At the HSE06+SOC level, electrons in CdAl4P4Se in R3m shows a thermoelectric power (TEP) at 600 K with doping of 1e+18 per cubic centimetre of -563 μV K⁻¹, a thermoelectric power (TEP) at 600 K with doping of 1e+19 per cubic centimetre of -366 μV K⁻¹, a thermoelectric power (TEP) at 600 K with doping of 1e+20 per cubic centimetre of -179 μV K⁻¹ and a thermoelectric power (TEP) at 600 K with doping of 1e+21 per cubic centimetre of -45 μV K⁻¹. According to r²SCAN, with independent particles, cubic AlZr4Se8 in F-43m has an Im(ñ) of the film at 193 nm of 2.09, a film refractive index at 193 nm of 1.94 and an absorber thickness for OD = 3 at λ = 193 nm of 51 nm. According to HSE03, tetragonal LaRhGa6 in P4/mmm has an atomic volume of 18.9 Å³/atom. According to HSE06, orthorhombic MnNF in Pmn21 has a computed direct band gap of 1.367 eV and a highest spin moment of any atom of 2.850 μB. According to r²SCAN shifted to the HSE06 gap+SOC, monoclinic CaPbBr4 in C2/m has an E_onset (direct absorption, α = 1/μm) of 3.47 eV, a computed absorption onset relative to the band gap of 0.09 eV, an E_onset (direct absorption, α = 10/μm) of 3.83 eV, a linear absorption coefficient (direct transitions, 589 nm) of 0.00 per μm and a theoretical maximum power conversion efficiency of a 0.5 μm thick solar cell from direct absorption of 1.3 %. At the r2SCAN level, tetragonal ScCrRh6 in P4/mmm shows a d(log moment)/d(log volume) of 1.38 and a bulk modulus of 217 GPa. As measured, NH6AsO4 (I-42d) has a formation enthalpy of -1059.8 kJ/mol (single crystal, 298.15 K). At the revPBE level, NH6AsO4 in I-42d shows an E_f of -0.77 eV per atom. At the r²SCAN+rVV10 level, tetragonal In2AlSb3 in I-4m2 shows a computed energy gap of 0.69 eV.